formula	space group	method	total magnetic moment per atom [μB per atom]
Y5Cu3	P4/mmm	DFT (r2SCAN)	0.00
ZnCo4Fe3	P4/mmm, no. 123	DFT (r2SCAN)	1.82
MnMgB2O5	P-1, no. 2	r2SCAN+U	0.00
Zn13K	Fm-3c, no. 226	DFT (r2SCAN)	0.00
Cu3Pd12Cr	P4/mmm, no. 123	DFT (r2SCAN)	0.00
Nb6MnRu5	Immm	DFT (r2SCAN)	0.00
Ru2CrV5	I4/mmm, no. 139	DFT (r2SCAN)	0.08
WPtRbO6	Imma, no. 74	DFT (r2SCAN)	0.05